crystal	space group	theory	result
PbSnSe2	R-3m	DFT-PBEsol	volume of the unit cell (hexagonal axes, 12 atoms) 326.7 Å³
orthorhombic CsAgCl2	Cmcm, orthorhombic	DFT-PBE	cell volume V 503.1 Å³; number of formula units Z 4; volume per atom 31.44 Å³
tetragonal Co2ZrSi2	I4/mmm, tetragonal	DFT-r2SCAN	unit cell volume 133.6 Å³; number of atoms in the cell 10
monoclinic Mn2NbV3O12	C2/m, monoclinic	r2SCAN+U	unit cell volume 838.1 Å³; number of atoms in the cell 72; volume per atom 11.64 Å³
cubic Fe3RhN	Pm-3m, cubic	DFT (LDA)	unit-cell volume 51.11 Å³; number of formula units Z 1
monoclinic SrCa3MnO5	P2_1/m, monoclinic	r2SCAN+U	volume of the conventional unit cell (20 atoms) 277.0 Å³
trigonal Cr2Al	P-3m1, trigonal	DFT-r2SCAN	unit-cell volume (Z = 1) 36.47 Å³
tetragonal perovskite PbTiO3	-	DFT-PBEsol	unit cell volume 63.50 Å³; number of atoms in the cell 5; volume per atom 12.70 Å³
monoclinic Al2Zr2O7	C2/m, monoclinic	PET-OMat-S+D3(BJ) (machine-learned potential)	cell volume (Z = 2) 278.8 Å³
Al4P3As	Amm2	DFT (LDA)	volume of the conventional unit cell 331.3 Å³; number of formula units Z 2
Ba2ZrS2Te2	I4/mmm	DFT-r2SCAN	volume of the conventional unit cell (14 atoms) 446.9 Å³
triclinic Fe11Ti5O24	P1, triclinic	r2SCAN+U	volume of the conventional unit cell (40 atoms) 416.4 Å³
orthorhombic Rb2SnO3	Cmcm, orthorhombic	HSEsol	volume of the conventional unit cell (Z = 4) 445.4 Å³
hexagonal SnAs	P6_3/mmc, hexagonal	r2SCAN+rVV10	cell volume V 234.4 Å³; number of formula units Z 4
tetragonal Ti2TaZn	P4/mmm, tetragonal	DFT-r2SCAN	cell volume 66.64 Å³; number of atoms in the cell 4
orthorhombic CaInGa	Pnma, orthorhombic	DFT-r2SCAN	unit cell volume (Z = 4) 289.3 Å³